Simulation summary

KV₁₀S₁₆ in P2/c / r²SCAN / formation energy -1.24 eV/atom
Na₄Er₃TmSe₈ in R-3m / r2SCAN+rVV10 / formation energy -1.99 eV/atom